[r2SCAN] Co₇Fe₂HfZr₂ (C2) (remark: another spin order may be lower): magnetic moment = 12.71 μB per formula unit
[r²SCAN-L] Au₅Cu₇ (C2/m): M_tot per f.u. = 0.00 μ_B
[r²SCAN+rVV10] SrAl2Se4 (I422): total magnetic moment = 0.00 μB per formula unit
[r2SCAN] TlReO4 (P21): total magnetic moment = 0.00 μB/formula unit
[AM05] Cu₂MgO₆Zn₃ (P31m) (remark: another spin order may be lower): total magnetic moment = 2.01 μB/formula unit
[PBEsol] Co₃In₃Ni₂Pd₄ (P3m1) (remark: another spin order may be lower): net magnetic moment = 4.94 μB/formula unit
[HSE06] Mn2Pt5Zn (Pbam): total magnetic moment = 9.32 μB/formula unit
[r2SCAN] MnOSe₆Y₄ (P6₃mc): magnetic moment = 0.00 μB per formula unit